First-principles data

Crystal	Functional	Remark	Result
cubic GaP(110)/tetragonal HfSiO4(101), fit 2	r2SCAN+rVV10	-	work of separation 0.594 J/m²; shortest distance across 1.97 Å; interface dipole 0.436 eV
trigonal MgI2(0001)/trigonal Ge2Sb2Te5(0001)	r2SCAN+rVV10	-	work of separation 0.229 J/m²; shortest distance across 4.18 Å; interface dipole -0.170 eV
cubic V(110)/cubic La2O3(110)	r2SCAN+rVV10	this method failed a lab check: work of separation	work of separation 1.83 J/m²
tetragonal SnO2(110)/cubic MgO(100)	r2SCAN+rVV10	-	work of separation 1.23 J/m²; shortest distance across 1.96 Å; interface dipole 1.82 eV